Computed values

Compound  Space group  System  observed  Method  Remark  Result
rhombohedral ordered Ga0.6Al0.4P0.8Sb0.2  R3m, no. 160  (11-20) in-plane biaxial strain of -2.25%, no out-of-plane cell relaxation  -  PBEsol  -  energy relative to the unstrained cell 12.79 meV/atom; mean in-plane stress, positive in tension -4.340 GPa
orthorhombic SnInAu  Pnma, no. 62  -  -  r2SCAN  -  electrons per atom (filled shells, Au 5d) 9.6; band centre from the Fermi level (filled shells, Au 5d) -5.46 eV; electrons per atom (filled shells, In 5s) 1.3; band centre from the Fermi level (filled shells, In 5s) -5.54 eV; electrons per atom (filled shells, In 5p) 2.0; band centre from the Fermi level (filled shells, In 5p) -3.95 eV
monoclinic VTiAc2O6  P2_1/c, no. 14  -  -  r2SCAN+U  -  volume 12.9 Å³/atom
orthorhombic ordered Ba0.75Sr0.25Te  Cmmm, no. 65  -  -  r2SCAN+rVV10  -  calculated band gap 1.92 eV
monoclinic Ni3GeP  Cm, no. 8  -  -  r2SCAN  -  colour CIELAB (L*) 78; colour CIELAB (a*) 1; colour CIELAB (b*) 7; colour CIELAB (C*) 7
orthorhombic In2Mg5  Ibam, no. 72  -  -  r2SCAN  metallic, and in good metals electrons carry most of the heat  electronic thermal conductivity by Wiedemann Franz at 300 K 47 W/(m K); bulk over shear modulus 2.17; longitudinal sound speed 4.46 km/s; transverse sound speed 2.38 km/s; mean sound speed 2.66 km/s; Debye temperature 279 K; minimum lattice thermal conductivity 0.64 W/(m K)
ZB indium phosphide  -  sodium at the indium position  -  the study of a defect (r2SCAN+rVV10, against HSE06's band edges, with one trapped carrier's self-interaction removed)  -  defect's formation energy in mid-gap, under the growth that favours it 2.43 eV
tetragonal Ga2Cu2IrNiTi2  P-4m2, no. 115  -  -  r2SCAN  -  resistivity times mean free path along worst axis 15.1 ×10⁻¹⁶ Ω m²
triclinic C28H18Eu2N4O16S2  P-1, no. 2  -  -  r2SCAN+rVV10  -  electrons per atom (filled shells, Eu 4f) 6.2; band centre from the Fermi level (filled shells, Eu 4f) -1.27 eV; electrons per atom (filled shells, C 2p) 2.6; band centre from the Fermi level (filled shells, C 2p) -5.07 eV; electrons per atom (filled shells, O 2p) 4.8; band centre from the Fermi level (filled shells, O 2p) -3.67 eV
NaCeSn2Cl8  P-1  -  -  r2SCAN+U  -  site moments (Ce) 0.99 μB
orthorhombic CuIr3  Pmmm, no. 47  -  -  HSE03  -  lowest optical phonon at the zone centre (negative if imaginary) 120.0 cm⁻¹
tetragonal InZr6Sc  P4/mmm, no. 123  -  -  r2SCAN  -  electrons per atom (filled shells, In 5p) 2.5; band centre from the Fermi level (filled shells, In 5p) -2.28 eV
rhombohedral ordered Zr0.25Ti0.75C  R-3m, no. 166  spin-orbit: if heavy  -  r2SCAN  -  phonon-limited resistivity at 300 K along the best direction in r2SCAN, with any correction for spin-orbit coupling 13.59 μΩ cm; ratio of the highest to the lowest resistivity by direction in r2SCAN, with any correction for spin-orbit coupling 1.08; phonon-limited resistivity at 77 K by Ziman's formula in r2SCAN, with any correction for spin-orbit coupling 0.58 μΩ cm; rise of the phonon-limited resistivity with temperature at 300 K 0.533 % per K; Drude lifetime of the electrons at 300 K in r2SCAN, with any correction for spin-orbit coupling 25.2 fs; plasma energy in r2SCAN, with any correction for spin-orbit coupling 3.68 eV
monoclinic CsGeBrF2  P2_1/m, no. 11  -  -  r2SCAN+rVV10  -  energy above hull 75 meV/atom; cohesive energy 3.80 eV/atom; density 3.97 g/cm³
monoclinic W2GaLiO8  P2/c, no. 13  nitrogen at the oxygen position, Wyckoff position 4g (0.39, 0.12, 0.91)  -  r2SCAN with HSE06 band edges  further charges may be stable  emission width at 300 K (electron capture at charge 0) 0.69 eV
cubic SnSc3O  Pm-3m, no. 221  -  -  r2SCAN  -  density 5.103 g/cm³; mean distance to the nearest neighbour 2.406 Å; lattice constant a 4.443 Å; mean distance from the Sc site to its 2 nearest neighbours 2.222 Å
Sr2NiCu6Zn  C2/m  -  -  r2SCAN  -  width of hyperbolic range 0.00 eV; mean interband ε2 from 800 to 2500 nm 36
monoclinic hafnium trisulfide  P2_1/m, no. 11  -  optical gap 2.8 eV (ZrSe3 type, optical absorption)  DD-RSH-CAM  -  calculated widest gap near the Fermi level 2.243 eV; calculated gap between filled and empty levels 2.243 eV
monoclinic Ga2Pd6Sc  C2/m, no. 12  -  -  r2SCAN  -  interband ε2 (0.5 eV) 69; interband ε2 (0.75 eV) 48; interband ε2 (1 eV) 26; interband ε2 (1.25 eV) 19; interband ε2 (1.5 eV) 19; interband ε2 (2 eV) 15
rhombohedral RhMn3Se6  R3, no. 146  -  -  r2SCAN  -  magnetisation 0.68 T; spin polarisation at Fermi level 100 %
triclinic ZnLiNaB2O5  P-1, no. 2  -  -  r2SCAN  -  density 2.91 g/cm³; energy above competing phases 41 meV/atom; cohesive energy 5.33 eV/atom
rhombohedral Nb2TiC2  R-3m, no. 166  -  -  MACE-MPA-0 (machine-learned potential)  -  bulk modulus 271 GPa
tetragonal AgMg2Ca3  P4/mmm, no. 123  -  -  r2SCAN  -  lattice constant a 3.755 Å; lattice constant c 12.38 Å
orthorhombic GaNi4Ca  Cmmm, no. 65  -  -  r2SCAN  -  calculated band gap 0.00 eV
CaAu4ZnGa2  R-3m  -  -  r2SCAN  -  states at the Fermi level 0.29 per eV per atom
trigonal SbS2O8  P-3m1, no. 164  -  -  r2SCAN+rVV10  -  states at the Fermi level 0.18 per eV per atom
monoclinic IrCrCl6  C2, no. 5  -  -  r2SCAN+U+rVV10 shifted to the HSE06 gap  -  refractive index at 589 nm (perpendicular to the ab plane) 2.09; refractive index at 589 nm (along b) 2.26; refractive index at 589 nm (along a) 2.26
O66.67Ti33.33 glass  -  magnesium at the titanium position  -  HSE06  this method missed its lab check; a learned potential made the glass  standard deviation over sites of the vertical level above valence band (charge -1 to -2) 0.15 eV
trigonal FeLiCs2H6  P-3m1, no. 164  -  -  r2SCAN  -  electrons per atom (filled shells, Cs 5p) 6.0; band centre from the valence band top (filled shells, Cs 5p) -9.16 eV; electrons per atom (filled shells, Fe 3d) 6.8; band centre from the valence band top (filled shells, Fe 3d) -1.56 eV; electrons per atom (filled shells, H 1s) 1.4; band centre from the valence band top (filled shells, H 1s) -3.14 eV
anticotunnite lithium oxide  -  -  -  r2SCAN  -  magnetic moment 0.00 μB/atom
Ga4AlInN6  Cmmm  +1.6% uniaxial strain along [001], other dimensions held  -  HISS  -  calculated smallest direct gap 3.432 eV; energy relative to the unstrained cell 2.824 meV/atom; uniaxial stress, positive in tension 5.697 GPa
rhombohedral PtMgF6  R-3, no. 148  -  -  r2SCAN  -  energy above hull 0.0 meV/atom; cohesive energy 4.01 eV/atom; density 5.65 g/cm³; formation energy with spin-orbit coupling -2.443 eV/atom